r²SCAN+U run on Ni3GeO6 (No. 148) finished: total spin moment = 0.00 μB/formula unit